r²SCAN gives Hf8C4ON3 in R-3m an energy above the ground-state hull of 32 meV atom⁻¹, a cohesive energy of the solid of 7.81 eV atom⁻¹, a density of states at the Fermi level of 0.18 per eV per atom, an unenhanced Sommerfeld coefficient γ of 6.9 mJ/(mol K²), a theoretical density of 13.18 g/cm3 and a formation energy with SOC of -1.643 eV atom⁻¹.
r²SCAN gives ZrRuRhZn in Pmmm an energy above the ground-state hull of 34 meV atom⁻¹, a cohesive energy of the solid of 5.33 eV atom⁻¹, a density of states at the Fermi level of 0.49 per eV per atom, an unenhanced Sommerfeld coefficient γ of 4.60 mJ/(mol K²) and a theoretical density of 9.85 g/cm3.